Cs₄CuO₄ (C2/m, monoclinic) was studied in r²SCAN, where its unit cell volume (18 atoms) equals 425.9 Å³. Hg₃MgSSeTe₂ (Cm, monoclinic) was studied in MACE-MPA-0 (machine-learned potential), where its unit cell volume equals 513.0 Å³ and its number of formula units Z equals 2. Cd2Sn2As2PSb (C2) was studied in r²SCAN, where its unit cell volume equals 465.9 Å³ and its number of formula units Z equals 2. Within GGA-PBEsol, Al2S3 (C2/m) is found to have a unit cell volume (20 atoms) of 354.0 Å³. Within r2SCAN+U, cobalt ultraphosphate (P2₁/c, monoclinic) is found to have a unit cell volume (64 atoms) of 839.0 Å³. GeSiTiV (Cmm2, orthorhombic) was studied in PET-OMAD-S (machine-learned potential), where its unit cell volume (8 atoms) equals 112.6 Å³. Within r2SCAN0, GeIn₂Li₂Se₆ (Cc, monoclinic) is found to have a unit cell volume of 1153 Å³ and a number of formula units Z of 4. Within MACE-MPA-0 (machine-learned potential), Cu₂GeS₂Te (Cm, monoclinic) is found to have a unit cell volume (12 atoms) of 258.1 Å³. Ag₂CuIn₂ (I4mm, tetragonal) was studied in HSE, where its unit cell volume (10 atoms) equals 191.9 Å³. Cd₂Pb₂SeTe₃ (Pmmm, orthorhombic) was studied in PET-OMat-S (machine-learned potential), where its unit cell volume equals 247.9 Å³, its number of formula units Z equals 1 and its volume per atom equals 30.99 Å³. Within r2SCAN+U, Ca₂O₆TiV (P2₁/m, monoclinic) is found to have a unit cell volume (20 atoms) of 219.6 Å³ and a volume per atom of 10.98 Å³. Within GGA-PBEsol, O₆Si₂Sn (C222, orthorhombic) is found to have a unit cell volume (18 atoms) of 294.2 Å³ and a volume per atom of 16.34 Å³.